With r2SCAN meta-GGA, we obtain for Mo3Ti3Ge2Si [P-62m] a highest phonon energy of 60 meV.
With PBEsol with spin–orbit coupling, we obtain for Y2IrAl4Ge2 [I4/mmm] a highest phonon energy of 54 meV.
Calculations on Sc3P2 [Pnma] with r2SCAN meta-GGA yield a highest phonon energy of 44 meV.
Calculations on Cu4Sc3Ge4 [Immm] with r2SCAN meta-GGA yield a highest phonon energy of 35 meV.
Calculations on Hf3N [P6_322] with r2SCAN meta-GGA yield a highest phonon energy of 67 meV.
Calculations on AuHf2 [I4/mmm] with PBEsol with spin–orbit coupling yield a highest phonon energy of 21 meV.
With r2SCAN meta-GGA, we obtain for Zr4C3 [C2/m] a highest phonon energy of 76 meV.
Calculations on InPtY [P-62m] with PBEsol with spin–orbit coupling yield a highest phonon energy of 24 meV.
Calculations on Sn2Al2Sr2Ba [Immm] with PBEsol with spin–orbit coupling yield a highest phonon energy of 45 meV.
With r2SCAN meta-GGA, we obtain for AlAuPr [Pnma] a highest phonon energy of 33 meV.
Calculations on Pd5TlAs [P4/mmm] with PBEsol with spin–orbit coupling yield a highest phonon energy of 32 meV.
With r2SCAN meta-GGA, we obtain for PdBa [Cmcm] a highest phonon energy of 15 meV.